Simulation summary

formula & symmetry & case & theory & electronic density of states near the Fermi level (within about 0.2 eV) [states/eV per atom] & strain energy E_s [meV atom⁻¹] & ⟨σ_∥⟩ (tension positive) [GPa] \\
\hline
orthorhombic BaSrCu3O5 & Amm2 & -3% biaxial strain in the (001) plane & r²SCAN+rVV10 & 0.238 & 12.48 & -1.383 \\